DFT results

Q: What does r2SCAN meta-GGA give for Ge4 Na3 Pt4 in I-43m?
A: The magnetic moment is 0.00 μB/formula unit.

Q: What does r²SCAN+U give for B6 Ba7 Mn1 O18 in R-3?
A: The total magnetic moment per formula unit is 3.00 μB.

Task: estimate the r2SCAN meta-GGA result for B2 C1 Gd1 Ni2 in I4/mmm.
Answer: magnetic moment 7.28 μB per formula unit

Task: estimate the AM05 result for Co1 Fe1 Pt2 in I-4m2.
Answer: total moment μ_tot 5.45 μB per formula unit

Task: estimate the r2SCAN meta-GGA result for Fe1 Ni4 S8 in R-3m (remark: another spin order may be lower).
Answer: net magnetic moment 5.72 μB/formula unit

Q: What does r2SCAN meta-GGA give for Pb1 S3 Ta1 in Pnma?
A: The total moment μ_tot is 0.00 μB per formula unit.

Q: What does r²SCAN+rVV10 give for Cr2 Ir1 Se5 in Cm (remark: the magnetic order is undecided)?
A: The total moment μ_tot is 0.00 μB per formula unit.

Task: estimate the rev-vdW-DF2 result for F2 H4 Mn1 O2 in C2/m (remark: other calculations of this phase find no net moment).
Answer: magnetic moment per formula unit 5.00 μB

Q: What does GGA-PBE give for Ba1 S2 Te1 in P-42_1m?
A: The magnetic moment per formula unit is 0.00 μB.

Q: What does r2SCAN meta-GGA give for Au2 C2 La5 in Pbam?
A: The total spin moment per formula unit is 0.81 μB.

Task: estimate the r2SCAN meta-GGA result for Co6 Mo1 W1 in P4/mmm (remark: another spin order may be lower).
Answer: magnetic moment 2.12 μB per formula unit

Q: What does r²SCAN+rVV10 give for S5 W1 Zr1 in Pc?
A: The total spin moment is 0.00 μB/formula unit.

Q: What does GGA-PBE give for Cd1 Er1 Ni4 in F-43m (remark: 4f moments left out)?
A: The magnetic moment is 0.00 μB/formula unit.

Q: What does mTASK give for thortveitite-type Er2Si2O7 (remark: other calculations of this phase find no net moment)?
A: The magnetic moment is 6.00 μB/formula unit.

Task: estimate the r2SCAN meta-GGA result for Au1 N1 Zr3 in Pm-3m.
Answer: total magnetic moment per formula unit 0.00 μB

Task: estimate the HSE06 hybrid DFT result for Al1 Cu4 Ni2 in R3m (remark: another spin order may be lower).
Answer: net magnetic moment 1.15 μB/formula unit

Task: estimate the r2SCAN meta-GGA result for Co1 In2 Tb1 in Pmma (remark: 4f moments left out; the magnetic order is undecided).
Answer: M_tot per f.u. 0.00 μB

Task: estimate the r2SCAN meta-GGA result for KF in Amm2.
Answer: magnetic moment 0.00 μB per formula unit

Q: What does r2SCAN meta-GGA give for B2 Ni3 Pt2 in C2/m?
A: The total magnetic moment is 0.00 μB per formula unit.

Q: What does r2SCAN meta-GGA give for AlBO3 in P21/c?
A: The net magnetic moment is 0.00 μB per formula unit.

Task: estimate the r2SCAN meta-GGA result for Li2HgCd in Fm-3m.
Answer: total moment μ_tot 0.00 μB per formula unit

Task: estimate the r²SCAN+rVV10 result for vacancy-ordered double perovskite Cs2PtCl6 in Fm-3m.
Answer: net moment 0.00 μB/formula unit

Task: estimate the r²SCAN+U result for Ca2 Fe1 O6 Ta1 in P2_1/c.
Answer: magnetic moment 0.00 μB per formula unit

Task: estimate the r2SCAN meta-GGA result for WNiB in Pnma.
Answer: total spin moment per formula unit 0.00 μB

Task: estimate the MS-B86bl result for HfFe2 in Fd-3m.
Answer: total spin moment 3.39 μB/formula unit

Task: estimate the MS1 result for CoNi4Al5 in P3m1 (remark: another spin order may be lower).
Answer: total spin moment per formula unit 2.11 μB

Q: What does r2SCAN meta-GGA give for B11 Be1 Sc2 Y2 Zr2 in P-6m2?
A: The total moment μ_tot is 0.00 μB per formula unit.

Task: estimate the PBE+rVV10L result for In1 O3 Ti1 in R3c (remark: another spin order may be lower).
Answer: total magnetic moment per formula unit 0.70 μB

Task: estimate the r2SCAN meta-GGA result for Ag1 I4 Mn1 Na1 in I-4.
Answer: total magnetic moment 0.00 μB/formula unit

Task: estimate the GGA-PBEsol result for Cu1 Ge1 Hf1 in Pnma.
Answer: magnetic moment 0.00 μB/formula unit

Q: What does r2SCAN meta-GGA give for O9 Pr2 Tc3 in P-3c1 (remark: 4f moments left out)?
A: The total spin moment is 0.00 μB per formula unit.

Q: What does r²SCAN+U give for KNiCrF6 in Imma?
A: The magnetic moment per formula unit is 1.00 μB.